r2SCAN run on Al2Ca2SrN4 [Cc, no. 9] finished: formation energy = -1.28 eV/atom
vdW-DF-cx run on Mn3Sn [P63/mmc] finished: formation energy = 0.09 eV/atom
r2SCAN+rVV10 run on PdNi3Sb3 [R-3m, no. 166] finished: formation energy = -0.25 eV/atom
PBEsol run on ScInB2N4 [I-42m, no. 121] finished: formation energy = -0.52 eV/atom
r2SCAN run on CdPtEu [Pnma, no. 62] finished: formation energy = -0.83 eV/atom
r2SCAN run on Sc3Te [P4/mmm] finished: formation energy = -0.58 eV/atom
r2SCAN+rVV10 run on ScAgLa2Te5 [Cmc2_1, no. 36] finished: formation energy = -1.45 eV/atom
r2SCAN+rVV10 run on La5Si2P2 [Cmce, no. 64] finished: formation energy = -1.20 eV/atom
r2SCAN run on TmSeO3F [P2_1/c, no. 14] finished: formation energy = -2.62 eV/atom
r2SCAN run on CaInAlTe4 [P4/nbm] finished: formation energy = -0.90 eV/atom
r2SCAN+rVV10 run on MnSbO [P4/nmm] finished: formation energy = -1.15 eV/atom
r2SCAN run on Sn4AlAg3Ba2 [P-4m2, no. 115] finished: formation energy = -0.43 eV/atom
r2SCAN run on Al2Mo [Immm, no. 71] finished: formation energy = -0.18 eV/atom
PBEsol run on CoMnBaP2 [I-4m2, no. 119] finished: formation energy = -0.93 eV/atom
PET-OMat-S (machine-learned potential) run on Ta2V3Cr [R-3m] finished: formation energy = -0.16 eV/atom
revTPSS run on TBCCO-2212 (Tl2Ba2CaCu2O8) [I4/mmm, no. 139] finished: formation energy = -1.54 eV/atom
r2SCAN run on In5Ag3Ca2 [Cmc2_1, no. 36] finished: formation energy = -0.35 eV/atom
rVV10 run on Zr4Se3S5 [Cm, no. 8] finished: formation energy = -1.56 eV/atom
LDA run on OsVLiSi [F-43m, no. 216] finished: formation energy = -0.47 eV/atom
LDA run on ZnAl4P4S [R3m] (remark: doubtful: it includes the strain energy of another functional's geometry) finished: formation energy = -0.68 eV/atom
r2SCAN+rVV10 run on zinc tantalate (ZnTa2O6) [Imm2, no. 44] finished: formation energy = -2.78 eV/atom
r2SCAN run on Al2GaAs2P [I-4m2, no. 119] finished: formation energy = -0.60 eV/atom
PBEsol run on ZnSiAs2 [Pna21] finished: formation energy = -0.16 eV/atom; vs expt.: ZnSiAs2 (I-42d): formation enthalpy -92.9 kJ/mol
r2SCAN run on Sr6AlRu2O12 [C2/m] finished: formation energy = -2.62 eV/atom